[DFT-r2SCAN] ZnHfF6 (Fm-3m): distance to the convex hull = 14 meV atom⁻¹, E_coh = 5.14 eV/atom, ρ = 4.59 g/cm3, DFT+SOC formation energy = -3.503 eV/atom